Simulation summary

alpha-Al2O3 (R-3c), N on O's site next to N on O's site
functional: r²SCAN
E(d = 3.79 Å) − E(nearest pair) for q = -2 (lowest found): -0.07 eV
E(d = 3.96 Å) − E(nearest pair) for q = -2 (lowest found): -0.17 eV
E(d = 4.34 Å) − E(nearest pair) for q = -2 (lowest found): -0.11 eV

rutile stannic oxide, Sb<sub>Sn</sub>-Sb<sub>Sn</sub> associate
functional: r²SCAN
E(d = 4.76 Å) − E(nearest pair) for q = +2 (lowest found): -0.12 eV

wurtzite GaN (P63mc), C on N's site next to F on N's site
functional: r²SCAN
E(d = 4.5 Å) − E(nearest pair) for q = +1 (lowest found): 0.33 eV

cubic indium(III) phosphide (F-43m, #216), O<sub>P</sub>-O<sub>P</sub> associate
functional: r²SCAN
E(d = 5.91 Å) − E(nearest pair) for q = +2 (lowest found): -0.06 eV

zinc-blende GaAs (F-43m), In on Ga's site next to N on As's site
functional: r²SCAN
E(d = 4.7 Å) − E(nearest pair) for q = 0 (lowest found): 0.32 eV

2H-molybdenum(IV) sulfide (P6<sub>3</sub>/mmc, #194), P<sub>S</sub>-Ti<sub>Mo</sub> associate
functional: r²SCAN
remark: P_S–Ti_Mo(-3) may not be converged
E(d = 3.98 Å) − E(nearest pair) for q = -3 (lowest found): -0.58 eV
E(d = 4.61 Å) − E(nearest pair) for q = -3 (lowest found): -1.16 eV
E(d = 5.08 Å) − E(nearest pair) for q = -3 (lowest found): -0.61 eV

bixbyite scandium(III) oxide, N<sub>O</sub>-Si<sub>Sc</sub> associate
functional: r²SCAN
E(d = 3.68 Å) − E(nearest pair) for q = 0 (lowest found): 0.61 eV
E(d = 3.9 Å) − E(nearest pair) for q = 0 (lowest found): 0.52 eV
E(d = 4.16 Å) − E(nearest pair) for q = 0 (lowest found): 0.58 eV
E(d = 4.17 Å) − E(nearest pair) for q = 0 (lowest found): 0.59 eV
E(d = 4.18 Å) − E(nearest pair) for q = 0 (lowest found): 0.62 eV
E(d = 4.2 Å) − E(nearest pair) for q = 0 (lowest found): 0.56 eV

wurtzite beryllia, B<sub>Be</sub>-Li<sub>Be</sub> associate
functional: r²SCAN
E(d = 3.8 Å) − E(nearest pair) for q = 0 (lowest found): 0.29 eV

baddeleyite-type hafnium dioxide, F<sub>O</sub>-Sr<sub>Hf</sub> associate
functional: r²SCAN
E(d = 3.57 Å) − E(nearest pair) for q = -1 (lowest found): 0.56 eV
E(d = 3.73 Å) − E(nearest pair) for q = -1 (lowest found): 0.68 eV
E(d = 3.92 Å) − E(nearest pair) for q = -1 (lowest found): 0.61 eV
E(d = 4.28 Å) − E(nearest pair) for q = -1 (lowest found): 0.65 eV
E(d = 4.52 Å) − E(nearest pair) for q = -1 (lowest found): 0.63 eV
E(d = 4.77 Å) − E(nearest pair) for q = -1 (lowest found): 0.60 eV